Calculated properties

Sn₉Au₇Sr₄ [P4̄m2, No. 115] by r2SCAN meta-GGA -> states at Fermi level with spin-orbit coupling 0.34 per eV per atom
NiRbH₃ [P6₃/mmc, No. 194] by r2SCAN meta-GGA -> net magnetic moment 0.00 μB per atom
CuAu5Bi4 [I4] by r2SCAN meta-GGA -> field gradient Vzz (Cu) -2.41 ×10²¹ V/m², field gradient's asymmetry (Cu) 0.00, quadrupole coupling size (Cu) 12.8 MHz, highest NQR line (Cu) 6.42 MHz, field gradient Vzz (Bi) -8.47 ×10²¹ V/m², field gradient's asymmetry (Bi) 0.77
Ga₄CuPd₃La₂ [P4̄m2, No. 115] by r2SCAN meta-GGA -> density 8.06 g/cm³
Cu₂Ti₂O [P3̄m1, No. 164], (112̄2) face by r2SCAN meta-GGA -> surface energy 1.31 J/m²
Cu₂BaO₃ [Cmmm, No. 65] by r2SCAN meta-GGA -> distance to the next valence band of its spin 0.15 eV
Sn₂CaK₂S₄ [C2/m, No. 12], +1.2% equibiaxial strain in (100) by DFT (PBEsol) -> lattice constant a 16.07 Å, lattice constant b 4.079 Å, lattice constant c 10.40 Å, density 2.951 g/cm³, mean distance to the nearest neighbour 2.698 Å, shortest distance from S to its first shell of neighbours 2.475 Å
PbCa₂Br₆ [P3̄1m, No. 162] by rev-vdW-DF2 -> formation energy -1.93 eV per atom
Ti2CoAg [P4/mmm] by r2SCAN meta-GGA -> site moments (Ti) 0.28 μB, site moments (Co) 1.32 μB, site moments (Ag) 0.04 μB
SnZrScC [P6₃mc, No. 186] by r2SCAN meta-GGA -> mean Bader charge (Sc) 1.60 e, mean Bader charge (Zr) 1.65 e, mean Bader charge (Sn) -1.03 e, mean Bader charge (C) -2.23 e
Ir₅TiSc₂B₂ [P4/mbm, No. 127] by r2SCAN meta-GGA -> states at the Fermi level per eV per atom of its element (Sc 3d) 0.10, states at the Fermi level per eV per atom of its element (Ti 3d) 0.29, states at the Fermi level per eV per atom of its element (Ir 5d) 0.28, states at the Fermi level per eV per atom of its element (B 2p) 0.074
La5GaTe8 [I-4] by HSE06 hybrid DFT -> computed band gap 1.41 eV